Sn2OF2 in C2/m, no. 12
functional: r2SCAN+rVV10
valence-band hole effective mass at an angle of 5° to a: 0.39 mₑ
hole mass 5° off the ab-plane normal: 5.2 mₑ
hole eff. mass (b direction): 6.9 mₑ

CsKGeTeS2 in C2/m
functional: r2SCAN+rVV10
hole mass 17° off the ab-plane normal: 1.2 mₑ
hole eff. mass (b direction): 1.2 mₑ
valence-band hole effective mass at an angle of 17° to a: 2.6 mₑ

(NH4)2SO3·H2O in P2_1/c, no. 14
functional: r2SCAN+rVV10
valence-band hole effective mass at an angle of 2° to a: 13 mₑ
hole mass 2° off the ab-plane normal: 21 mₑ
hole eff. mass (b direction): 23 mₑ

C16H14Cl2Mo2N6O5 in P-1, no. 2
functional: r2SCAN+rVV10
valence-band hole effective mass at an angle of 8° to a: 2.5 mₑ
hole band mass in a direction inclined at 7° to [001]: 8.8 mₑ
hole effective mass m_h* at 7° from the b* axis: 31 mₑ

TlPbBiS3 in P2_1/m, no. 11
functional: r2SCAN+rVV10
hole eff. mass (b direction): 0.22 mₑ
hole effective mass m_h* normal to the (001) plane: 0.35 mₑ
hole effective mass along the a axis: 0.91 mₑ

C7H10N2O6 in C2/c, no. 15
functional: r2SCAN+rVV10
hole effective mass along the a axis: 3.5 mₑ
hole eff. mass (b direction): 7.0 mₑ
hole effective mass m_h* normal to the (001) plane: 9.5 mₑ

BaAs2 in Pc
functional: r2SCAN+rVV10
hole band mass in a direction inclined at 4° to [001]: 1.0 mₑ
hole eff. mass (b direction): 1.8 mₑ
m* of holes at 4° from the normal to (100): 2.8 mₑ

Na2Ni(PO4)F in P2_1/c, no. 14
functional: r2SCAN+U
m* of holes at 10° from the normal to (100): 3.7 mₑ
hole band mass in a direction inclined at 10° to [001]: 8.2 mₑ
hole eff. mass (b direction): 9.0 mₑ

KAgCl4 in C2/c
functional: r2SCAN+rVV10
hole eff. mass (b direction): 1.9 mₑ
hole band mass in a direction inclined at 4° to [001]: 3.5 mₑ
m* of holes at 4° from the normal to (100): 14 mₑ

MgIn2SnO6 in R3, no. 146
functional: DFT (r2SCAN)
m* of holes parallel to the (001) plane: 3.1 mₑ
hole effective mass along [001]: 3.0 mₑ

AmBrCl2 in Pm, no. 6
functional: r2SCAN+rVV10
hole eff. mass (b direction): 4.5 mₑ
hole mass 10° off the ab-plane normal: 7.0 mₑ
valence-band hole effective mass at an angle of 10° to a: 22 mₑ

C16H12Mn3N2O16 in P-1, no. 2
functional: r2SCAN+rVV10
hole band mass in a direction inclined at 3° to [001]: 19 mₑ

Sr2CdO2Cl2 in C2/m
functional: DFT (r2SCAN)
valence-band hole effective mass at an angle of 6° to a: 2.1 mₑ
hole eff. mass (b direction): 8.1 mₑ
hole mass 6° off the ab-plane normal: 12 mₑ

CsBaVS4 in Pnma, no. 62
functional: r2SCAN+rVV10
hole eff. mass (b direction): 0.65 mₑ
hole effective mass along the a axis: 1.5 mₑ
hole effective mass along [001]: 16 mₑ

LiSn2IBr4 in C2/m, no. 12
functional: r2SCAN+rVV10
hole mass 22° off the ab-plane normal: 1.1 mₑ
hole eff. mass (b direction): 1.2 mₑ
m_h* at 4° from [10−1]: 2.4 mₑ

beta-K2SO4-type dipotassium selenate
functional: DFT (r2SCAN)
hole eff. mass (b direction): 5.2 mₑ
hole effective mass along the a axis: 9.1 mₑ
hole effective mass along [001]: 12 mₑ

Zr3O3N2 in Cm, no. 8
functional: DFT (r2SCAN)
hole eff. mass (b direction): 0.61 mₑ
hole band mass in a direction inclined at 29° to [001]: 8.9 mₑ
m* of holes at 29° from the normal to (100): 29 mₑ

Ca2Ag2F7 in C2/m, no. 12
functional: DFT (r2SCAN)
hole band mass in a direction inclined at 20° to [001]: 6.2 mₑ
hole eff. mass (b direction): 13 mₑ
m_h* at 15° from [101]: 37 mₑ

KPdAsS4 in I4/mcm, no. 140
functional: r2SCAN+rVV10
m* of holes parallel to the (001) plane: 2.6 mₑ
hole effective mass along [001]: 1.5 mₑ

AgPbBiCl6 in P-31c, no. 163
functional: r2SCAN+rVV10
m* of holes parallel to the (001) plane: 2.1 mₑ
hole effective mass along [001]: 2.2 mₑ

CaZnMn(AsO4)2(OH)·H2O in P1
functional: r2SCAN+U
hole effective mass m_h* at 15° from the b* axis: 17 mₑ
hole band mass in a direction inclined at 13° to [001]: 30 mₑ
m* of holes at 14° from the normal to (100): 49 mₑ

LaBiZnFeO6 in Pc, no. 7
functional: r2SCAN+U
hole mass 11° off the ab-plane normal: 2.0 mₑ
valence-band hole effective mass at an angle of 11° to a: 7.8 mₑ
hole eff. mass (b direction): 28 mₑ

anti-Ruddlesden–Popper Ba4As2O in I4/mmm, no. 139
functional: r2SCAN+rVV10
m* of holes parallel to the (001) plane: 0.32 mₑ
hole effective mass along [001]: 2.0 mₑ

palladium(II) selenite in Pnma, no. 62
functional: DFT (r2SCAN)
hole effective mass along the a axis: 1.6 mₑ
hole effective mass along [001]: 2.1 mₑ
hole eff. mass (b direction): 3.8 mₑ